Zr₄C₂SbTe [P-6m2] was studied in r2SCAN meta-GGA, where its reflectance dip wavelength equals 420 nm and its R at the reflectance dip equals 37 %.

Within r2SCAN meta-GGA, CaPd2Zn [R-3m] is found to have a reflectance dip wavelength of 390 nm and a R at the reflectance dip of 40 %.

La₅BiSb₄ [Immm] was studied in r2SCAN+rVV10, where its reflectance dip wavelength equals 650 nm and its R at the reflectance dip equals 35 %.

Within r2SCAN meta-GGA, Zr2Ir2Ga [Immm] is found to have a reflectance dip wavelength of 540 nm and a R at the reflectance dip of 39 %.

Within r2SCAN meta-GGA, ScPtSi₂ [Cmcm] is found to have a reflectance dip wavelength of 480 nm and a R at the reflectance dip of 44 %.

low-temperature Mn₄Al₁₁ was studied in r2SCAN meta-GGA, where its reflectance dip wavelength equals 510 nm and its R at the reflectance dip equals 50 %.

Ca3Ni2Sn7 [Cmmm] was studied in r2SCAN meta-GGA, where its reflectance dip wavelength equals 550 nm and its R at the reflectance dip equals 48 %.

Within r2SCAN meta-GGA, Zr₄TiRu₅ [P4/mmm] is found to have a reflectance dip wavelength of 520 nm and a R at the reflectance dip of 52 %.

Within r2SCAN meta-GGA, Y₂Ru₂Ga [Immm] is found to have a reflectance dip wavelength of 630 nm and a R at the reflectance dip of 49 %.

Within r2SCAN meta-GGA, Ca₅Pd₆Si₆ [Im-3m] is found to have a reflectance dip wavelength of 660 nm and a R at the reflectance dip of 33 %.

Mg4InSn3 [Pmmm] was studied in r2SCAN meta-GGA, where its reflectance dip wavelength equals 720 nm and its R at the reflectance dip equals 62 %.

Within r2SCAN meta-GGA, Sc₅Rh₄Si₆ [Immm] is found to have a reflectance dip wavelength of 630 nm and a R at the reflectance dip of 42 %.

Y8GeP3Te4 [R-3m] was studied in r2SCAN+rVV10, where its reflectance dip wavelength equals 520 nm and its R at the reflectance dip equals 27 %.

Sr₂AuGa₂ [C2/m] was studied in r2SCAN meta-GGA, where its reflectance dip wavelength equals 390 nm and its R at the reflectance dip equals 28 %.

Within r2SCAN meta-GGA, BaMg₃Zn [P6₃/mmc] is found to have a reflectance dip wavelength of 740 nm and a R at the reflectance dip of 58 %.

Within r2SCAN meta-GGA, MoRhPt2 [Pmm2] is found to have a reflectance dip wavelength of 630 nm and a R at the reflectance dip of 68 %.